Simulation summary

Task: estimate the r2SCAN result for U2Ni2In (P4/mbm).
Answer: distance to the convex hull 98 meV atom⁻¹, cohesive energy per atom 4.72 eV/atom, total density of states (TDOS) at EF 0.89 per eV per atom, band-structure Sommerfeld coefficient γ_band 10.50 mJ/(mol K²), mass density 11.94 g/cc and E_form (SOC) -0.229 eV/atom